Simulation summary

Q: What does PBEsol give for MgZn2HgSSe3 in Pm?
A: The volume of the unit cell is 191.9 Å³ and the number of formula units Z is 1.

Q: What does SCAN give for PbBi2O6 in P-31m?
A: The volume of the unit cell is 143.7 Å³ and the number of atoms in the cell is 9.